Simulation summary

HSE06+SOC gives mobile electrons in BBiS$_4$Sn (P2$_1$, no. 4) a Seebeck coefficient S at T = 300 K and doping concentration 1e+18 cm⁻³ of -653 uV/K, a Seebeck coefficient S at T = 300 K and doping concentration 1e+19 cm⁻³ of -455 uV/K, a Seebeck coefficient S at T = 300 K and doping concentration 1e+20 cm⁻³ of -261 uV/K and a Seebeck coefficient S at T = 300 K and doping concentration 1e+21 cm⁻³ of -93 uV/K. r²SCAN gives the (110) surface of Zr2VN2 (C2/m) (8.2 Å film) an E$_{vac}$ − E$_F$ of 2.89 eV.